Computed values

compound, symmetry, system, theory, remark, defect formation energy [eV]
Rh4Ni, I4/mmm, "neutral C interstitial, 25-atom cell, Rh-rich", AM05, doubtful: it includes the strain energy of another functional's geometry, 0.40
Sr2AgGeSi2, Fmmm, "neutral Sr vacancy (next to 2 Ag, 2 Ge and 8 Si), 24-atom cell, from the pure elements", PBEsol, -, 3.52
V₃GaO₉, C2/c, "neutral vanadium-site vacancy (v_V), V-rich", r2SCAN+U, -, 10.50
YLa₃O₆, R3̄, "neutral La-site vacancy (V_La), La-rich", r2SCAN, -, 12.74
Sb4O5Br2, P21/c, "neutral H interstitial, 44-atom cell, from the pure elements", r2SCAN-L, doubtful: it includes the strain energy of another functional's geometry, 1.46
Ho4Ge3Si, Pmm2, "neutral Si vacancy, Si-rich", r2SCAN, -, 2.38
MgPtAs, F-43m, "neutral Mg-on-Pt antisite, 48-atom cell, from the pure elements", r2SCAN, -, 1.22
SrGeSe₃, C2/m, "neutral Sr-site vacancy (V_Sr), 30-atom cell, from the pure elements", SevenNet-l3i5 (machine-learned potential), -, 4.67
tellurite (TeO₂), -, "neutral O-site vacancy (V_O), site 8c at 0.14 0.17 0.97, O-rich", r2SCAN+rVV10, -, 2.73
BiInTi₆, Amm2, "neutral Ti antisite on the In site (Ti_In), 32-atom cell, from the pure elements", r2SCAN+SOC, doubtful: it includes the strain energy of another functional's geometry, 0.90
Pt₄Co₅, I4/mmm, "neutral Pt-site vacancy (V_Pt), Pt-rich", r2SCAN, -, 1.68
CuRaB₂O₅, C2, "neutral B-site vacancy (V_B), 27-atom cell, from the pure elements", PBEsol, -, 8.84
ZrTiFe2, P4/mmm, "neutral Zr vacancy, 32-atom cell, from the pure elements", OFR2, doubtful: it includes the strain energy of another functional's geometry, 3.07
Sr2Au3AgGa4, P-4m2, "neutral Sr vacancy, 30-atom cell, from the pure elements", HSE06, doubtful: it includes the strain energy of another functional's geometry, 3.17
Ti2Pt2Pd, P4/mbm, "neutral Pd vacancy, 30-atom cell, from the pure elements", r2SCAN+SOC, doubtful: it includes the strain energy of another functional's geometry, 2.19
VNbC, C2/m, "neutral C-site vacancy (v_C) (next to 4 Nb and 2 V), 36-atom cell, from the pure elements", HSE06, doubtful: it includes the strain energy of another functional's geometry, 3.02
SiGe, Imm2, "neutral Ge-site vacancy (V_Ge) (next to 2 Ge and 2 Si), 32-atom cell, Ge-rich", SevenNet-0 (machine-learned potential), -, 1.75
delta1-MoN, -, "neutral Mo-site vacancy (V_Mo), Mo-rich", r2SCAN, -, -1.03
SrMg5Y4, P4/mmm, "neutral Mg vacancy (site 1 of 3), 40-atom cell, from the pure elements", PET-OMAD-S (machine-learned potential), -, 1.29
cubic CdCsCl₃, -, "neutral Cs-site vacancy (V_Cs), 35-atom cell, from the pure elements", MACE-MPA-0 (machine-learned potential), -, 4.85
VTiSrO₅, C2/c, "neutral vanadium-site vacancy (v_V), 32-atom cell, from the pure elements", PBEsol, -, 4.39
NbMnSr₂O₆, I4/m, "neutral Mn-site vacancy (V_Mn), Mn-rich", r2SCAN+U, -, 5.37
FePdCl₄, I4̄, "neutral Cl-site vacancy (V_Cl), 24-atom cell, from the pure elements", PBEsol, -, 2.15
Sc3Sb2S, P-3m1, "neutral S vacancy, 24-atom cell, from the pure elements", HSE06, doubtful: it includes the strain energy of another functional's geometry, 4.62
Pb₃TeO₄I₂, C2, "neutral O-site vacancy (V_O), 30-atom cell, from the pure elements", r2SCAN, -, 3.09
BiPt₂Sb, P6̄m2, "neutral interstitial Pt (Ptᵢ), 32-atom cell, from the pure elements", AM05, doubtful: it includes the strain energy of another functional's geometry, 0.72
Ga₈AsSb₇, Amm2, "neutral As antisite on the Sb site (As_Sb) (site 1 of 4), 32-atom cell, from the pure elements", PET-OMat-S (machine-learned potential), -, -0.23
Cu₃PSe₄, Pmn2₁, "neutral P-site vacancy (V_P), P-rich", r2SCAN, -, 1.90
Fe₂Sr₂LiN₃, C2/c, "neutral Fe antisite on the Sr site (Fe_Sr), 32-atom cell, from the pure elements", vdW-DF, doubtful: it includes the strain energy of another functional's geometry, 3.80
InPd₃Ba₂, R3̄m, "neutral In antisite on the Ba site (In_Ba), 24-atom cell, from the pure elements", LDA, doubtful: it includes the strain energy of another functional's geometry, 0.63
Ga₄Pt₃IrLa₂, P4̄m2, "neutral interstitial Ga (Gaᵢ), 30-atom cell, from the pure elements", r2SCAN, -, 1.59
InPd₄Ca₂Sb₃, P4̄m2, "neutral Pd antisite on the Ca site (Pd_Ca), 30-atom cell, from the pure elements", HSE06, doubtful: it includes the strain energy of another functional's geometry, 2.71